First-principles data

- caesium silver indium chloride double perovskite: r²SCAN+rVV10 rate of change of the band gap with pressure -36.5 meV/GPa, calculated band gap volume deformation potential 1.25 eV, calculated volume deformation potential of the minimum direct band gap 1.25 eV, bulk modulus −V(∂P/∂V) 34.2 GPa
- KEuP4O12 in P2_1, no. 4: r²SCAN rate of change of the band gap with pressure 78.1 meV/GPa, calculated band gap volume deformation potential -3.83 eV, relative change in magnetic moment per unit volumetric strain, (dM/M)/(dV/V) 0.11, bulk modulus −V(∂P/∂V) 49.0 GPa
- Sr3BiP in Pnma, no. 62: r²SCAN+rVV10 rate of change of the band gap with pressure 67.2 meV/GPa, calculated band gap volume deformation potential -2.32 eV, calculated volume deformation potential of the minimum direct band gap -2.32 eV, bulk modulus −V(∂P/∂V) 34.5 GPa
- Rb2ZrAs2S6 in P-3, no. 147: r²SCAN+rVV10 rate of change of the band gap with pressure -9.9 meV/GPa, calculated band gap volume deformation potential 0.32 eV, bulk modulus −V(∂P/∂V) 32.4 GPa